Task: estimate the QSGW with the vertex result for Sr4As2O (space group I4/mmm).
Answer: vertex-corrected QSGW band gap 2.65 eV and vertex-corrected QSGW direct band gap 2.67 eV

Q: What does QSGW with the vertex give for InAsSe3 (space group P3m1, #156)?
A: The vertex-corrected QSGW band gap is 0.99 eV and the vertex-corrected QSGW direct band gap is 1.26 eV.